First-principles data

SnF4 [I4/mmm, tetragonal] was studied in r2SCAN+rVV10, where its conventional cell volume equals 126.6 Å³ and its number of atoms in the cell equals 10. Mg2Cd2SSe3 [Cm, monoclinic] was studied in PET-OMAD-S (machine-learned potential), where its unit-cell volume equals 419.6 Å³ and its number of formula units Z equals 2.